## Sr2ZrTiO6 [P4/mmm]
DFT-PBEsol results
cell volume V (10 atoms): 129.8 Å³

## CaWO4 [Pbcn]
DFT-r2SCAN results
cell volume (24 atoms): 322.3 Å³